{"formula": "Cr₂MnFeN", "sg": "P4/mmm, #123", "xc": "r²SCAN", "ρλ figure of merit along the worst transport axis [×10⁻¹⁶ Ω m²]": 13.1, "degree of spin polarization of the current [%]": 41}
{"formula": "Ca₄IrZn", "sg": "C2/c, #15", "case": "Ir-193 Mossbauer data", "xc": "r²SCAN", "isomer shift at Ir nuclei with respect to a metallic Ir absorber [mm/s]": 1.74}
{"formula": "TiSnO₄", "sg": "Cm, #8", "case": "thulium on the tin site, site 2a at 0.68 0 0.15, in the growth that favours it most", "xc": "r2SCAN with HSE06 band edges", "energy of formation for net charge +1 with the electron chemical potential at the VBM [eV]": 1.80, "energy of formation for net charge -1 with the electron chemical potential at the VBM [eV]": 2.60}
{"formula": "BaZnOS", "sg": "Pca2₁, #29", "case": "(100)-oriented surface, 12.5 Å film", "xc": "GAM", "calculated E_g (direct) [eV]": 2.177}